First-principles data

Within MACE-MPA-0 (machine-learned potential), SnPb₅Si₄Ge₂ (space group #8) is found to have a unit cell volume (24 atoms) of 723.3 Å³.
Na₂GeClBr₃ (space group #71) was studied in AM05, where its cell volume V equals 428.9 Å³, its number of atoms in the cell equals 14 and its volume per atom equals 30.64 Å³.
Within DFT-PBE, ordered V₃Ge₀.₅Si₀.₅ (space group #200) is found to have a cell volume V (8 atoms) of 105.8 Å³.
wurtzite gallium nitride was studied in r²SCAN+D3(BJ), where its cell volume equals 46.40 Å³, its number of atoms in the cell equals 4 and its volume per atom equals 11.60 Å³.
WFe₂Al (space group #123) was studied in DFT-r2SCAN, where its unit cell volume equals 48.73 Å³ and its number of atoms in the cell equals 4.
ZnHfO3 (space group R3c) was studied in MACE-MPA-0 (machine-learned potential) (remark: doubtful), where its volume of the unit cell (hexagonal axes) equals 361.9 Å³ and its number of formula units Z equals 6.
NiSc₂O₅ (space group #2) was studied in DFT-HSE06, where its unit cell volume equals 361.3 Å³ and its number of atoms in the cell equals 32.
Within PET-OMat-S (machine-learned potential), ZnGa₂Se₄ (zinc gallium selenide) (space group #111) is found to have a cell volume V (Z = 1) of 174.2 Å³.
La₁₀Sn₃As₃ (space group #189) was studied in DFT-r2SCAN, where its unit-cell volume (Z = 1) equals 507.0 Å³ and its volume per atom equals 31.69 Å³.
Fe(OH)F2 (space group I4122) was studied in r²SCAN+U, where its volume of the conventional unit cell equals 575.2 Å³, its number of formula units Z equals 8 and its volume per atom equals 14.38 Å³.
Within DFT (LDA), wurtzite magnesium telluride is found to have a unit cell volume of 129.3 Å³, a number of formula units Z of 2 and a volume per atom of 32.32 Å³.
BiO(IO₃) (bismuth oxyiodate) (space group #29) was studied in DFT-PBE, where its unit-cell volume (Z = 4) equals 374.9 Å³ and its volume per atom equals 15.62 Å³.
Ti3Al (space group P63/mmc) was studied in DFT-PBE, where its cell volume (Z = 2) equals 133.5 Å³.
Ga5AsSb4 (space group I-4) was studied in DFT-r2SCAN, where its unit cell volume equals 550.3 Å³ and its number of formula units Z equals 2.
LiGaGeO₄ (space group #91) was studied in DFT-r2SCAN, where its unit cell volume equals 266.8 Å³ and its number of atoms in the cell equals 28.
Sn₅C₄Ge (space group #119) was studied in DFT-r2SCAN, where its volume of the conventional unit cell equals 364.1 Å³, its number of formula units Z equals 2 and its volume per atom equals 18.20 Å³.
Within MACE-MPA-0 (machine-learned potential), CsPbCl₂Br (space group #127) is found to have a volume of the unit cell (Z = 2) of 382.4 Å³ and a volume per atom of 38.24 Å³.
Within DFT-PBE, NaBaTiBiO6 (space group F-43m) is found to have a cell volume of 547.8 Å³, a number of formula units Z of 4 and a volume per atom of 13.70 Å³.
Mn₃GeC (space group #221) was studied in DFT-r2SCAN, where its volume of the unit cell equals 63.90 Å³ and its number of atoms in the cell equals 5.
Ca₆Pb₂NF (space group #225) was studied in SevenNet-0 (machine-learned potential), where its volume of the unit cell (Z = 4) equals 990.4 Å³.
In₅Ga₃Se₈ (space group #5) was studied in AM05, where its volume of the conventional unit cell equals 851.2 Å³ and its number of formula units Z equals 2.
Bi₃SbS₄O₄ (space group #38) was studied in MACE-MPA-0 (machine-learned potential), where its volume of the conventional unit cell equals 447.5 Å³, its number of atoms in the cell equals 24 and its volume per atom equals 18.65 Å³.
Within DFT-HSE06, Co5PbGe (space group P4/mmm) (remark: doubtful: the cell isn't fully relaxed) is found to have a cell volume V of 107.4 Å³ and a number of formula units Z of 1.
YMo₂N₅ (space group #15) was studied in DFT-r2SCAN, where its cell volume V equals 527.0 Å³ and its number of formula units Z equals 4.